Task: estimate the r2SCAN meta-GGA result for Sc$_4$Pt$_2$Al (space group R$\bar{3}$m, rhombohedral).
Answer: electrons per atom (filled shells, Sc 3d) 1.8, band centre from the Fermi level (filled shells, Sc 3d) -2.21 eV, electrons per atom (filled shells, Pt 5d) 8.9, band centre from the Fermi level (filled shells, Pt 5d) -4.03 eV, electrons per atom (filled shells, Al 3p) 2.7 and band centre from the Fermi level (filled shells, Al 3p) -2.54 eV

Q: What does r2SCAN meta-GGA give for Sr$_2$LaNbO$_6$ (space group C2/m, monoclinic)?
A: The hole mass (harmonic mean over directions) is 3.194 m_e.

Task: estimate the r2SCAN meta-GGA result for Mg$_2$HfZn$_9$ (space group R$\bar{3}$m, rhombohedral).
Answer: elastic constant (C11) 151 GPa, elastic constant (C12) 80.5 GPa, elastic constant (C13) 49.7 GPa, elastic constant (C33) 179 GPa, elastic constant (C44) 52.4 GPa and elastic constant (C14) 16.4 GPa

Q: What does HSE06 hybrid DFT give for the (11-20) surface of Cd2ZnSSe2 (space group P3m1) (6.2 Å film)?
A: The calculated smallest direct gap is 2.621 eV.